Computed values

r2SCAN, harmonic run on V3Ni7 (C2/m) finished: top of the phonon spectrum by r2SCAN = 298 cm⁻¹, lowest phonon among the waves that double the cell (negative if imaginary) by r2SCAN = 73 cm⁻¹, ratio of the lowest phonon gap's upper edge to its lower (1 if there is no gap) by r2SCAN = 1, harmonic heat capacity per volume at 298 K by r2SCAN = 3.409 MJ/(m³·K)
r2SCAN, harmonic run on Y3ZnN (Pnma) finished: top of the phonon spectrum by r2SCAN = 460 cm⁻¹, lowest phonon among the waves that double the cell (negative if imaginary) by r2SCAN = 22 cm⁻¹, ratio of the lowest phonon gap's upper edge to its lower (1 if there is no gap) by r2SCAN = 1.22, harmonic heat capacity per volume at 298 K by r2SCAN = 1.785 MJ/(m³·K)
r2SCAN, harmonic run on NiPdSi (P-62m) finished: top of the phonon spectrum by r2SCAN = 422 cm⁻¹, lowest phonon among the waves that double the cell (negative if imaginary) by r2SCAN = 70 cm⁻¹, ratio of the lowest phonon gap's upper edge to its lower (1 if there is no gap) by r2SCAN = 1, harmonic heat capacity per volume at 298 K by r2SCAN = 2.99 MJ/(m³·K)